DFT results

Calculations on NaSbTe2 (C2/c, no. 15) with MACE-MPA-0 (machine-learned potential) yield a unit cell volume (Z = 4) of 548.8 Å³.
Calculations on Ca2SiS4 (Ama2) with DFT-LDA yield a unit cell volume of 591.6 Å³, a number of formula units Z of 4 and a volume per atom of 21.13 Å³.
With DFT (PBEsol), we obtain for Sn4GeC3 (P-43m, no. 215) a unit cell volume (Z = 1) of 149.3 Å³.
Calculations on Hg2Cd2SiGeSe8 (C2, no. 5) with r2SCAN meta-GGA yield a unit cell volume of 750.9 Å³ and a number of formula units Z of 2.
With LAK, we obtain for Ta3Au (Cmmm) a unit cell volume of 149.1 Å³ and a number of formula units Z of 2.
Calculations on Mn2WV (P4/mmm, no. 123) with r2SCAN meta-GGA yield a unit cell volume (Z = 1) of 53.68 Å³.
With r²SCAN+SOC, we obtain for PdTa (P4/nmm, no. 129) a unit cell volume of 65.51 Å³ and a number of atoms in the cell of 4.
With DFT (PBEsol), we obtain for VTi4C4 (I4/m, no. 87) a unit cell volume (18 atoms) of 192.7 Å³ and a volume per atom of 10.70 Å³.
Calculations on GaAl3As3Bi (R3m, no. 160) with DFT-LDA yield a unit cell volume (hexagonal axes) of 586.4 Å³ and a number of atoms in the cell of 24.
Calculations on infinite-layer FeCaO2 (P4/mmm, no. 123) with MACE-MPA-0 (machine-learned potential) yield a unit cell volume (4 atoms) of 52.08 Å³ and a volume per atom of 13.02 Å³.
Calculations on Ga2Ni (Cmcm, no. 63) with r2SCAN meta-GGA yield a unit cell volume (12 atoms) of 174.2 Å³.
With r2SCAN meta-GGA, we obtain for BeLi2Si5 (P2_12_12_1, no. 19) a unit cell volume of 528.6 Å³, a number of atoms in the cell of 32 and a volume per atom of 16.52 Å³.
Calculations on NiMg2Si (P6_3/mmc, no. 194) with r2SCAN meta-GGA yield a unit cell volume of 125.0 Å³ and a number of formula units Z of 2.
Calculations on nickel with DFT (PBEsol) yield a unit cell volume (4 atoms) of 41.66 Å³.
With GFN1-xTB (tight binding), we obtain for Al2GaP3 (P3m1, no. 156) a unit cell volume (6 atoms) of 130.6 Å³.
With r2SCAN meta-GGA, we obtain for TaLiOF4 (P4/n, no. 85) a unit cell volume of 185.6 Å³ and a number of formula units Z of 2.
Calculations on double perovskite barium magnesium tungstate with r²SCANh yield a unit cell volume (40 atoms) of 531.2 Å³.
Calculations on Ba2FeTaO6 (Fm-3m) with r2SCAN meta-GGA yield a unit cell volume of 534.8 Å³, a number of atoms in the cell of 40 and a volume per atom of 13.37 Å³.
Calculations on CuAlO2 (I-42d) with r2SCAN meta-GGA yield a unit cell volume (16 atoms) of 174.7 Å³.
Calculations on HgCdSTe (P3m1, no. 156) with DFT-LDA yield a unit cell volume of 116.0 Å³ and a number of formula units Z of 1.
With MS0, we obtain for AuHfSi2 (P4/nmm, no. 129) a unit cell volume (8 atoms) of 131.6 Å³ and a volume per atom of 16.45 Å³.
Calculations on Ga2ZnBa (Cmcm, no. 63) with DFT (PBEsol) yield a unit cell volume of 371.9 Å³ and a number of atoms in the cell of 16.
Calculations on zircon-type LuPO4 (I41/amd) with DFT (PBEsol) yield a unit cell volume (24 atoms) of 268.4 Å³ and a volume per atom of 11.19 Å³.
With PET-OMat-S (machine-learned potential), we obtain for Mo3Co (C2/m, no. 12) a unit cell volume (Z = 2) of 117.2 Å³.
Calculations on BeLiP (P4/nmm, no. 129) with DFT (PBE) yield a unit cell volume of 78.00 Å³, a number of atoms in the cell of 6 and a volume per atom of 13.00 Å³.
Calculations on MnCoI4 (P222_1, no. 17) with r²SCAN+U yield a unit cell volume (12 atoms) of 484.4 Å³.
With SevenNet-l3i5 (machine-learned potential), we obtain for Ru3NbTaCa (I4/mmm, no. 139) a unit cell volume of 417.0 Å³, a number of formula units Z of 4 and a volume per atom of 17.37 Å³.
Calculations on CsIF6 (R-3) with PET-MAD-S 1.6 (machine-learned potential) yield a unit cell volume (hexagonal axes) of 450.7 Å³, a number of formula units Z of 3 and a volume per atom of 18.78 Å³.
Calculations on Al3In4N6As (R3m, no. 160) with DFT (PBEsol) yield a unit cell volume (hexagonal axes, 42 atoms) of 622.3 Å³ and a volume per atom of 14.82 Å³.
With r2SCAN meta-GGA, we obtain for CaPt3P (I4mm) a unit cell volume of 174.1 Å³ and a number of atoms in the cell of 10.
With r²SCANh, we obtain for potassium ferrate(V) (Pnma, no. 62) a unit cell volume of 533.8 Å³, a number of formula units Z of 4 and a volume per atom of 16.68 Å³.
With HSE06+D3, we obtain for Ga4Se3S (P63mc) a unit cell volume (16 atoms) of 367.0 Å³.